First-principles data

r2SCAN run on LiCoNi₂N (space group No. 123) finished: volume of the conventional unit cell = 51.55 Å³, number of formula units Z = 1
PET-MAD-S 1.6 (machine-learned potential) run on HfTiB₂ (space group No. 26) finished: volume of the conventional unit cell = 94.40 Å³, number of formula units Z = 2
PET-OMAD-S (machine-learned potential) run on MgIn₂ (space group No. 8) finished: volume of the conventional unit cell (Z = 4) = 285.7 Å³, volume per atom = 23.81 Å³
r2SCAN run on TiTaMn (space group No. 107) finished: volume of the conventional unit cell (Z = 2) = 89.17 Å³, volume per atom = 14.86 Å³
PET-OMAD-S (machine-learned potential) run on PbGe₂Si₂ (space group No. 44) finished: volume of the conventional unit cell (Z = 4) = 492.8 Å³
AM05 run on VGaF₃ (space group No. 221) finished: volume of the conventional unit cell = 68.42 Å³, number of atoms in the cell = 5
MACE-MPA-0 (machine-learned potential) run on Li₄TiSnN₄ (space group No. 12) finished: volume of the conventional unit cell = 194.7 Å³, number of atoms in the cell = 20
PET-MAD-S 1.6 (machine-learned potential) run on Na₂YAuBr₆ (space group No. 225) finished: volume of the conventional unit cell (40 atoms) = 1384 Å³, volume per atom = 34.59 Å³
r2SCAN run on Zr₄GeP₇ (space group No. 6) finished: volume of the conventional unit cell = 204.6 Å³, number of formula units Z = 1
r2SCAN run on TiMoC₂ (space group No. 194) finished: volume of the conventional unit cell (Z = 2) = 80.72 Å³
PET-OMat-S (machine-learned potential) run on TiCu (space group No. 65) finished: volume of the conventional unit cell (8 atoms) = 114.8 Å³
LAK run on L21 Ru₂MnGa finished: volume of the conventional unit cell = 222.6 Å³, number of formula units Z = 4
r2SCAN run on Mg₃Al₄Si₃N₁₀ (space group No. 1) finished: volume of the conventional unit cell (Z = 1) = 210.8 Å³
BEEF-vdW run on 1T-NiTe2 (space group P-3m1) finished: volume of the conventional unit cell = 72.63 Å³, number of formula units Z = 1
r2SCAN run on Cu3(PO4)2 (space group P21/c) finished: volume of the conventional unit cell = 288.1 Å³, number of atoms in the cell = 26
r2SCAN run on ScNb₂C₂ (space group No. 166) finished: volume of the conventional unit cell (hexagonal axes, 15 atoms) = 203.4 Å³
PBEsol run on Lu₃Sc (space group No. 194) finished: volume of the conventional unit cell = 212.2 Å³, number of atoms in the cell = 8
PBE run on Ba₂SnPbO₆ (space group No. 225) finished: volume of the conventional unit cell (40 atoms) = 620.4 Å³
OFR2 run on Ru₂CuPtO₈ (space group No. 71) finished: volume of the conventional unit cell = 249.8 Å³, number of atoms in the cell = 24, volume per atom = 10.41 Å³
rVV10 run on indium sulphide (space group No. 55) finished: volume of the conventional unit cell = 493.8 Å³, number of formula units Z = 4
PET-OMat-S (machine-learned potential) run on CeIr₂P₂ (space group No. 129) finished: volume of the conventional unit cell (Z = 2) = 166.1 Å³, volume per atom = 16.61 Å³
r2SCAN-L run on YIr₂B₂C (space group No. 139) finished: volume of the conventional unit cell = 151.7 Å³, number of atoms in the cell = 12
r2SCAN run on W₂NiPt₃ (space group No. 28) finished: volume of the conventional unit cell = 174.2 Å³, number of atoms in the cell = 12, volume per atom = 14.52 Å³
PBEsol run on Zr₆RuAlC₄ (space group No. 187) finished: volume of the conventional unit cell = 180.1 Å³, number of formula units Z = 1